1. Pb₃S₂Se₄Zn₃ in #99: PET-MAD-S 1.6 (machine-learned potential) unit cell volume (12 atoms) 293.8 Å³
2. Nb₄NiP in #124: r2SCAN unit cell volume (Z = 2) 187.2 Å³
3. InScO3 in C2/m: MACE-MPA-0+D3(BJ) (machine-learned potential) unit cell volume (Z = 4) 255.7 Å³
4. HgS₈Sn₄ in #166: r²SCANh unit cell volume (hexagonal axes, Z = 3) 961.7 Å³
5. ordered Hf₀.₂₅Ti₀.₇₅O₂ in #10: MACE-MPA-0 (machine-learned potential) unit cell volume (12 atoms) 134.2 Å³
6. Cl₃RbSr in #62: r²SCAN+rVV10 unit cell volume 600.8 Å³, number of formula units Z 4, volume per atom 30.04 Å³
7. Pa2O5 in I4/m: r2SCAN unit cell volume 384.7 Å³, number of formula units Z 4
8. MoNb₅ in #65: OFR2 unit cell volume (Z = 2) 206.8 Å³, volume per atom 17.23 Å³